Calculated properties

According to r2SCAN with HSE06 band edges, Ba vacancy in BaAl4S7 in Pmn21 (remark: further charges may be stable) has a (2+/1-) CTL above the VBM of 0.74 eV, a (2+/1-) CTL below the CBM of 3.41 eV, a (1-/2-) CTL above the VBM of 1.29 eV and a (1-/2-) CTL below the CBM of 2.87 eV. At the DFT (r2SCAN) level, Hf4P2N3 in R-3m shows a shear modulus μ of 74 GPa and a Young's modulus (Y) of 198 GPa.